{"compound": "HfTa3", "space_group": "P4/mmm", "method": "HISS", "cell volume [Å³]": 76.47, "number of atoms in the cell": 4, "volume per atom [Å³]": 19.12}
{"compound": "Na2LiNiH6", "space_group": "Fm-3m, cubic", "method": "MACE-MPA-0 (machine-learned potential)", "conventional cell volume [Å³]": 367.6, "number of formula units Z": 4}
{"compound": "beta-MoSi2", "method": "PET-OMat-S+D3(BJ) (machine-learned potential)", "unit-cell volume [Å³]": 117.6, "number of atoms in the cell": 9}
{"compound": "GaAlSb2", "space_group": "R3m, rhombohedral", "method": "r2SCAN", "volume of the conventional unit cell (hexagonal axes) [Å³]": 350.6, "number of formula units Z": 3}
{"compound": "NiVO3", "space_group": "P-1", "method": "r2SCAN+rVV10", "unit cell volume (10 atoms) [Å³]": 95.80}
{"compound": "Sc5Ru4Ir", "space_group": "P4/mmm, tetragonal", "method": "r2SCAN", "unit cell volume (Z = 1) [Å³]": 163.1}
{"compound": "Cs2HgCl4", "space_group": "P2_1, monoclinic", "method": "PBEsol", "volume of the unit cell [Å³]": 496.2, "number of atoms in the cell": 14}
{"compound": "Ba3Sc2ZrS9", "space_group": "P-3m1, trigonal", "method": "HSE06", "unit-cell volume [Å³]": 374.7, "number of formula units Z": 1}